Simulation summary

| crystal | space group | theory | result | measured |
|---|---|---|---|---|
| Rb₂CrBr₄ | Cmce | r2SCAN+rVV10 fit to orders | spin-wave bandwidth (total-energy mapping method) 161 meV; θCW (fit to energies of magnetic configurations) 624 K | Rb2CrBr4 (phase not stated): Curie-Weiss temperature = -82 K |
| Cu₂CoCl₄ | I-42m | r2SCAN+U fit to orders | spin-wave bandwidth (total-energy mapping method) 0.000 meV; θCW (fit to energies of magnetic configurations) -2 K; spin-wave speed c from a spin model fitted to the energies of magnetic orderings 0.3 km/s; MFA antiferromagnetic transition temperature T_N by energy-mapping analysis 2 K | - |
| BaFe2O4 | Cmc21 | r2SCAN+U fit to orders | spin-wave bandwidth (total-energy mapping method) 133 meV; θCW (fit to energies of magnetic configurations) -1296 K; spin-wave speed c from a spin model fitted to the energies of magnetic orderings 37.0 km/s; MFA antiferromagnetic transition temperature T_N by energy-mapping analysis 1280 K | - |
| tetragonal bismuth cobaltite | - | r2SCAN+U+rVV10 fit to orders | spin-wave bandwidth (total-energy mapping method) 78 meV; θCW (fit to energies of magnetic configurations) -712 K; spin-wave speed c from a spin model fitted to the energies of magnetic orderings 31.0 km/s | - |